Compound, Space group, Theory, Result
FeRh5Ir6, Immm, r2SCAN, Fe spin moment magnitude (with SOC) 3.20 Bohr magnetons; Rh spin moment magnitude (with SOC) 0.11 Bohr magnetons
Bi₂Ga₂Cr₂O₉, "Pbam, orthorhombic", r2SCAN+U, Cr spin moment magnitude (with SOC) 2.39 Bohr magnetons
CsK₂CeI₆, "R3, rhombohedral", r2SCAN+U, Ce spin moment magnitude (with SOC) 1.02 Bohr magnetons; total spin moment M_spin with spin–orbit coupling (SOC) 0.99 μB per formula unit
W₂Mn₃Fe, "P6₃/mmc, hexagonal", r2SCAN, Fe spin moment magnitude (with SOC) 1.26 Bohr magnetons
Cs3Y2ZrTe6, C2/m, r2SCAN+rVV10, Zr spin moment magnitude (with SOC) 0.52 Bohr magnetons
KMnAmWO₆, "P2₁, monoclinic", r2SCAN+U, Mn spin moment magnitude (with SOC) 4.17 Bohr magnetons; Am spin moment magnitude (with SOC) 5.32 Bohr magnetons
Ti₂FePdSb₂, "I4̄2d, tetragonal", r2SCAN, Ti spin moment magnitude (with SOC) 0.43 Bohr magnetons; Fe spin moment magnitude (with SOC) 1.11 Bohr magnetons